Simulation summary

formula; space group; case; theory; result; lab value
Ca2PtO4; Imma; -; r2SCAN; distance to the next valence band 0.12 eV; -
Sr3Mo2N6; Imm2; -; r2SCAN; bulk modulus 64 GPa; -
calcium zirconium oxide; R3c; -; r2SCAN; bulk modulus 156 GPa; CaZrO3 (GdFeO3-type perovskite, Pnma): bulk modulus 154 GPa (isothermal, from high-pressure compression)
TaNb6; I4/mmm; -; r2SCAN; resistivity times mean free path along worst axis 5.13 ×10⁻¹⁶ Ω m²; -
half-Heusler ScNiSb; -; holes; HSE06 + spin-orbit coupling; "Seebeck coefficient at 600 K (doping 1e+18 per cm³) 100 μV/K; Seebeck coefficient at 600 K (doping 1e+19 per cm³) 296 μV/K; Seebeck coefficient at 600 K (doping 1e+20 per cm³) 175 μV/K; Seebeck coefficient at 600 K (doping 1e+21 per cm³) 58 μV/K"; -
BaGeS3; P21/c; -; r2SCAN+rVV10; "quadrupole coupling size (Ge) 38.5 MHz; highest NQR line (Ge) 6.10 MHz"; -
Ba4Pt9In13; P-6m2; -; r2SCAN; "mean Bader charge (Ba) 1.30 e; mean Bader charge (Pt) -1.29 e; mean Bader charge (In) 0.50 e"; -
ZnScCrO4; Imma; -; r2SCAN+U; "electron density of states mass 2.5 m_e; effective density of conduction states at 300 K 9.8e+19 per cm³; distance to the next conduction band of its spin 0.00 eV; hole mass 3.3 m_e; hole density of states mass 3.6 m_e; effective density of valence states at 300 K 1.7e+20 per cm³"; -